DFT results

Compound & Space group & System & Theory & Median free path (heat carriers) [nm] & Median speed (heat carriers) [km/s] & Median lifetime (heat carriers) [ps] \\
\hline
SrGa2(P2O7)2 & P-1 & at 300 K & DFT (r2SCAN) & 11 & 2.9 & 3.6 \\
SrGe$_{4}$O$_{9}$ & P321 & for T = 600 K & DFT (r2SCAN) & 1.5 & 1.8 & 0.91 \\
In$_{2}$BiSbO$_{8}$ & Cmmm & for T = 300 K & DFT (r2SCAN) & 59 & 3.1 & 18 \\
SrSc4Si5O17 & P21/m & at 600 K & DFT (r2SCAN) & 15 & 3.3 & 4.0 \\
Al$_{12}$CaO$_{19}$ & P6$_{3}$mc & for T = 600 K & DFT (r2SCAN) & 1.0 & 2.5 & 0.42 \\
GaBe$_{2}$CuS$_{4}$ & I$\bar{4}$2m & for T = 600 K & DFT (r2SCAN) & 66 & 3.2 & 21 \\
AlCo$_{2}$O$_{4}$ & Imma & for T = 600 K & r²SCAN+U & 48 & 4.3 & 10 \\
CoSr$_{2}$LiN$_{2}$ & P4$_{2}$/mnm & for T = 300 K & DFT (r2SCAN) & 38 & 2.4 & 16 \\
V$_{2}$TiSe$_{4}$ & C2/m & for T = 600 K & DFT (r2SCAN) & 15 & 2.5 & 5.4 \\
4H-Ge & - & for T = 300 K & DFT (r2SCAN) & 230 & 2.8 & 94 \\
MnTeO$_{3}$ & Pnma & for T = 300 K & r²SCAN+U & 13 & 2.4 & 4.5 \\
SnCaS$_{2}$F & P4/nmm & for T = 300 K & r²SCAN+rVV10 & 10 & 2.6 & 3.6 \\
double perovskite Ca2ScTaO6 & - & T = 600 K & DFT (r2SCAN) & 15 & 3.5 & 3.4 \\
IrInO$_{4}$ & P2$_{1}$/c & for T = 300 K & DFT (r2SCAN) & 53 & 3.0 & 15 \\
V$_{2}$O$_{3}$F & Imma & for T = 300 K & r²SCAN+U & 35 & 4.1 & 7.4 \\
ZnCaP & C2/m & for T = 600 K & DFT (r2SCAN) & 15 & 2.7 & 4.8 \\
Al2TeSe2 & I41md & at 300 K & r²SCAN+rVV10 & 170 & 1.9 & 68 \\
α-NaFeO2-type HfSrN$_{2}$ & - & for T = 300 K & DFT (r2SCAN) & 9.9 & 2.8 & 4.2 \\
MoTe$_{2}$O$_{7}$ & P2$_{1}$/c & for T = 300 K & DFT (r2SCAN) & 18 & 1.9 & 8.6 \\
GaMnSr$_{2}$Te$_{5}$ & Cmc2$_{1}$ & for T = 300 K & r²SCAN+rVV10 & 6.9 & 1.1 & 6.2 \\
PdCs$_{2}$C$_{2}$ & P$\bar{3}$m1 & for T = 300 K & DFT (r2SCAN) & 15 & 6.6 & 2.6 \\
TaInMn$_{2}$O$_{6}$ & R3 & for T = 300 K & r²SCAN+U & 60 & 3.0 & 14 \\
Ca$_{4}$AsPO & I4mm & for T = 300 K & DFT (r2SCAN) & 20 & 3.4 & 5.1 \\
BiMg2O2(PO4) & Pnma & at 600 K & DFT (r2SCAN) & 8.4 & 2.5 & 4.1 \\